{"compound": "MgRuTaO6", "space_group": "P4_2nm", "method": "r2SCAN + SOC", "magnetocrystalline anisotropy coefficient [MJ/m³]": -0.98, "anisotropy energy E_ani [meV per magnetic atom]": -0.61}
{"compound": "CaLaAlGaSi2", "space_group": "C2/m", "method": "r2SCAN meta-GGA", "formation energy per atom [eV atom⁻¹]": -0.6}
{"compound": "Ba2SrFe3O9", "space_group": "P-3m1", "system": "+2.25% shear strain between [11-20] and [1-100]", "method": "HISS", "total magnetic moment per atom [μ_B/atom]": 0.8}
{"compound": "GaSc3N3As", "space_group": "P3m1", "system": "lattice parameters set to GaIn3N3As values", "method": "SevenNet-l3i5 (machine-learned potential)", "elastic stiffness c44 [GPa]": 24.51, "Poisson's ratio (Voigt–Reuss–Hill average)": 0.372}
{"compound": "Ti5WAl2", "space_group": "I4/mmm", "method": "r2SCAN meta-GGA", "largest sphere-integrated spin magnetisation [μ_B]": 1.09}
{"compound": "Mg6PdO8", "space_group": "Fm-3m", "system": "electrons in the conduction band", "method": "HSE06 + SOC", "largest ratio of power factor to scattering time at 300 K [×10¹⁰ W/(m K² s)]": 11, "largest ratio of power factor to scattering time at 600 K [×10¹⁰ W/(m K² s)]": 27, "largest ratio of power factor to scattering time at 900 K [×10¹⁰ W/(m K² s)]": 41}
{"compound": "CsCeF5", "space_group": "P21/c", "method": "r2SCAN meta-GGA", "mean Bader effective charge QB of Cs [e]": 0.94, "mean Bader effective charge QB of Ce [e]": 2.68, "mean Bader effective charge QB of F [e]": -0.72}
{"compound": "Sr5CaAl2O8F2", "space_group": "Fmm2", "system": "Li on Sr's site, site 8d at 0.17 0 0.34, in the growth that favours it most", "method": "r2SCAN with HSE06 band edges", "remark": "further charges may be stable", "ΔHf (EF = E_VBM + Eg/2) [eV]": -0.43}
{"compound": "Sr2Pb", "space_group": "Pnma", "system": "p-type transport", "method": "HSE06 + SOC", "S (300 K, doping 1e+18 cm⁻³) [μV K⁻¹]": 318, "S (300 K, doping 1e+19 cm⁻³) [μV K⁻¹]": 188, "S (300 K, doping 1e+20 cm⁻³) [μV K⁻¹]": 77, "S (300 K, doping 1e+21 cm⁻³) [μV K⁻¹]": 15}
{"compound": "ZnNi4O5", "space_group": "C2/m", "method": "r2SCAN+U", "mh* (∥ b) [m_e]": 0.65, "hole effective mass at 6° from the a axis [m_e]": 9.5}
{"compound": "SO", "space_group": "R-3", "method": "r2SCAN+rVV10", "total magnetic moment per atom [μ_B/atom]": 0.0}
{"compound": "PtAu4", "space_group": "I4/m", "method": "r2SCAN meta-GGA", "hyperbolic bandwidth [eV]": 0.00, "absorptive part ε2 of the interband dielectric function averaged from 800 to 2500 nm": 10}